DFT results

We ran optPBE-vdW on ordered Cd0.2Zn0.8S0.4Se0.6 in R3m ((0001) in-plane biaxial strain of +1.2%) and found that its computed lowest direct bandgap is 1.182 eV. We ran GGA-PBEsol on CuBi3O6 in P2/m and found that its computed lowest direct bandgap is 0.518 eV. When wurtzite-derived ZnSiN2 (+1.5% shear, axes [001] and [100]) is calculated with MS-B86bl, the computed lowest direct bandgap is 3.839 eV. When PbBi2TiO6 in R3 (keeping the PbBi2ZrO6 lattice) is calculated with HSE, the computed lowest direct bandgap is 3.579 eV. We ran TPSSh on CuAlI4 in I-4 and found that its computed lowest direct bandgap is 3.586 eV. We ran DD-RSH-CAM on Rb4OBrI in I4mm and found that its computed lowest direct bandgap is 3.937 eV. When the (001) surface of RuSeTe in P213 (6.2 Å film) is calculated with HISS, the computed lowest direct bandgap is 2.129 eV. We ran HSE on Ge2BiSbS6 in Cm and found that its computed lowest direct bandgap is 1.193 eV. When LuInTa2O8 in Cm is calculated with HSE, the computed lowest direct bandgap is 6.041 eV. When CuCdGaTe3 in Cm is calculated with TPSSh, the computed lowest direct bandgap is 0.770 eV. We ran HSE12s on LuSbO4 in I41/a and found that its computed lowest direct bandgap is 4.601 eV. When N2S3O2 in C2/c (at 4 GPa) is calculated with rVV10, the computed lowest direct bandgap is 1.121 eV. When BaAg2GeS2Te2 in C2 is calculated with r²SCAN, the computed lowest direct bandgap is 0.656 eV. When GaAlPSb in Pmc21 (on the lattice of GaAlAsSb) is calculated with WC (remark: doubtful: the gap is so narrow that the bands may be crossed or inverted), the computed lowest direct bandgap is 0.127 eV. We ran M06-SX on C16H10HgN4O2 in P-1 (under 2 GPa pressure) and found that its computed lowest direct bandgap is 2.747 eV. We ran HSE on ordered Ba0.75Ca0.25Te in Cmmm ((001) in-plane biaxial strain of -2%) and found that its computed lowest direct bandgap is 2.173 eV. We ran HSE on K2HgSiTe4 in I-42m (ε_[001] = -0.75%, uniaxial) and found that its computed lowest direct bandgap is 1.689 eV, its harmonic average of the effective mass of holes over crystal directions is 0.734 mₑ, its strain energy is 0.326 meV per atom and its uniaxial stress σ (positive in tension) is -0.384 GPa. We ran HSE06+D3 on a two-dimensional structure of ZrS2IBr in P-1 (2-layer) and found that its computed lowest direct bandgap is 2.377 eV. When cubic double perovskite Ba2ZnWO6 is calculated with r²SCAN, the computed lowest direct bandgap is 3.538 eV. When Ge3Si2C in I-4m2 (at 5 GPa) is calculated with N12-SX (remark: doubtful), the computed lowest direct bandgap is 0.276 eV. We ran r²SCAN on L21 VFe2Ga (remark: doubtful: the gap is so narrow that the bands may be crossed or inverted) and found that its computed lowest direct bandgap is 0.484 eV. When Al5NP3As (100) in Imm2 (film thickness 7.5 Å) is calculated with HSE12s, the computed lowest direct bandgap is 1.679 eV. When ordered Hf0.5Zr0.5SiO4 in P-42m (keeping the HfZrTi2O8 lattice) is calculated with HSE, the computed lowest direct bandgap is 2.625 eV and the median optical transition energy E_med is 10.64 eV. We ran GGA-PBEsol on Lu4Sn3PbO14 in R-3m and found that its computed lowest direct bandgap is 1.955 eV.